Calculated properties

HfZrO4 [Pc], vacancy of Zr next to interstitial H, an ordered alloy by PBE0 (remark: the host may rearrange around v_Zr–H_i(+1); v_Zr(0) can rearrange into a lower defect; the host may rearrange around v_Zr(0); v_Zr can rearrange into a lower defect) => complex binding energy (positive = bound) for ($\mathrm{v_{Zr}}$–$\mathrm{H_{i}}$)$^{•}$ formed from $\mathrm{v_{Zr}}^{×}$ + $\mathrm{H_{i}}^{•}$ 1.32 eV